Calculated properties

r²SCAN+rVV10 gives Y2MnSe4 in Fd-3m, cubic (temp. 300 K) a cubic anharmonicity of the forces at classical thermal amplitudes as a percentage of the harmonic term of 20, a % of heat-carrying phonon scattering from 4ph processes of 9 and a percentage contribution of tunneling to thermal conductivity of 5.